Simulation summary

Formula  Symmetry  System  Theory  Result
Hf$_3$FeRh$_2$  P4/mmm, no. 123  biaxial ε$_∥$ = +2.4%, (001) plane  MACE-MPA-0 (machine-learned potential)  energy relative to the unstrained cell 8.941 meV/atom; mean in-plane stress, positive in tension 3.797 GPa
Si2CN4  Aea2  +0.75% shear strain between [001] and [100]  DFT (PBEsol)  energy relative to the unstrained cell 0.188 meV/atom; shear stress 0.598 GPa